DFT results

DFT-PBE predicts that B₆Li₄Ni₉ (C222) has a density of 5.77 g/cm³, a cohesive energy of 4.86 eV/atom and a states at Fermi level of 0.27 per eV per atom. DFT (r2SCAN) predicts that SnV₂Zr (Fm3̄m) has a density of 7.15 g/cm³, an energy above competing phases of -49 meV/atom and a cohesive energy of 4.94 eV/atom.